Simulation summary

Ga2TaO5 (P-3m1)
functional: DFT-r2SCAN
V/N: 11.6 Å^3/atom

MnZnSn2O6 (R3)
functional: DFT-r2SCAN
remark: without LO-TO splitting
highest-frequency Γ mode without LO–TO splitting: 620 cm^-1

Rh0.25V0.75O2 (Pmma), chemically disordered alloy
functional: DFT-HSE06
remark: The cell didn't keep the structure that is given, since the atoms of one kind of site moved 0.17 Å together, so its values are those of a distorted form
calculated bandgap: 0.78 eV

defect chalcopyrite ZnGa2S4 (I-4), gallium self-interstitial
functional: DFT-HSE06
E(+1/+3) - E_VBM: 2.07 eV
E_CBM - E(+1/+3): 1.48 eV
E(0/+1) - E_VBM: 3.22 eV
donor ionization energy (0/+1): 0.32 eV
acceptor ionization energy (−1/0): 3.31 eV
E_CBM - E(−1/0): 0.24 eV

VHf3S4Te4 (P3m1)
functional: rVV10
magnetization M: 0.10 μB per atom

Fe6PtNi (Fm-3m)
functional: DFT-PBEsol
frequency of the lowest Γ-point optical mode (negative values denote imaginary frequencies): 110.7 cm^-1

YMn2GaZr2N6 (Cm)
functional: DFT-HSE06
calculated bandgap: 2.59 eV

BaGdCuSeS2 (Cmcm)
functional: r²SCAN+rVV10
V/N: 24.4 Å^3/atom

Sr5Cr3O12Cl (P63)
functional: r²SCAN+U
convex hull distance ΔE_hull: 0.0 meV atom⁻¹
crystal density: 4.20 g/cm3

TmAl3C3 (P6_3/mmc), missing carbon atom, Wyckoff 4f, x = 1/3, y = 2/3, z = 0.09
functional: r²SCAN with HSE06 band edges
remark: further charges may be stable; 4f levels left out
E(+1/+2) - E_VBM: 0.69 eV
E_CBM - E(+1/+2): 0.01 eV
E(0/+1) - E_VBM: 0.69 eV
donor ionization energy (0/+1): 0.00 eV

ordered HfS1.5Se0.5 (Pm)
functional: HSE06+D3
V/N: 23.5 Å^3/atom

InGaO3 (R3c), ε_biax = +0.75% in the (0001) plane
functional: PET-MAD-S 1.6 (machine-learned potential)
isotropic average of the lattice thermal conductivity tensor at 300 K: 10.33 W m-1 K-1
300 K lattice thermal conductivity (LTC) transverse to the c axis: 10.12 W m-1 K-1
lattice thermal conductivity κL along c at 300 K: 10.77 W m-1 K-1
mean κ_lat of the monoisotopic crystal at T = 300 K: 10.36 W m-1 K-1

NaLiTe (100) (Pnma), 11.4 Å thick film
functional: DFT-PBEsol
surface energy: 0.59 J m-2

La2RuRh3Si4 (P-4m2)
functional: DFT-r2SCAN
elastic stiffness constant C11: 265 GPa
elastic stiffness constant C12: 110 GPa
elastic stiffness constant C13: 84.3 GPa
elastic stiffness constant C33: 162 GPa
elastic stiffness constant C44: 97.4 GPa
elastic stiffness constant C66: 124 GPa

AlOBr (Pca2_1)
functional: r²SCAN+rVV10 shifted to the HSE06 gap
n(0): 1.73
electronic part of the relative permittivity (εel): 3.00
optical constant n at 589 nm: 1.76
birefringence Δn at long wavelengths: 0.115
optical anisotropy Δn (589 nm): 0.123
Abbe coefficient: 41

GdV2O4 (001) (Pnma)
functional: DFT-r2SCAN
surface energy: 1.72 J m-2

Fr2AlTe3O12 (R-3m)
functional: DFT-HSE06
calculated smallest direct gap: 0.51 eV

TaPd2 (Cmcm)
functional: MACE-MPA-0 (machine-learned potential)
remark: doubtful
frequency of the lowest Γ-point optical mode (negative values denote imaginary frequencies): 133.6 cm^-1

Au4Be3 (I4/mmm)
functional: DFT-r2SCAN
magnetization M: 0.00 μB per atom

Cs4Mg3H10 (Cmce)
functional: DFT-r2SCAN
V/N: 18.5 Å^3/atom

As2Se2S (R-3m), electrons
functional: r²SCAN+SOC
remark: The undoped crystal's own electrons and holes change the coefficient by 10 μV/K or more up to 10¹⁸ per cm³ at 600 K and up to 10¹⁹ at 900 K, and the second set's often at heavier doping and lower temperature too. Those values hang on the gap, and on giving electrons and holes the same relaxation time. r2SCAN usually makes a gap too narrow. HSE06 gives these bands a gap of 0.80 eV
(S²σ/τ)_max at T = 300 K: 11 ×10¹⁰ W/(m K² s)
(S²σ/τ)_max at T = 600 K: 35 ×10¹⁰ W/(m K² s)
(S²σ/τ)_max at T = 900 K: 75 ×10¹⁰ W/(m K² s)

MoO3 (P6_3/m)
functional: r²SCAN+U
area-averaged γ of the equilibrium crystal shape (ECS): 0.27 J m-2
dominant facet family's share of the equilibrium crystal shape (ECS) area: 58 %
particle flatness (Wulff model): 1
elongation of the crystal's equilibrium form: 1.65
ECS sphericity: 0.90
formation energy of a 5-nanometer particle: -1.819 eV atom⁻¹

KGdMo2O8 (P-1), (01-1) surface, ending in O over 2 O, from the bulk band edges
functional: DFT-r2SCAN
surface ionization potential: 7.77 eV

Ac2HfP2N6 (R-3m)
functional: DFT-r2SCAN
ab-plane effective electron mass: 1.0 mₑ
electron mass parallel to the c-axis: 0.42 mₑ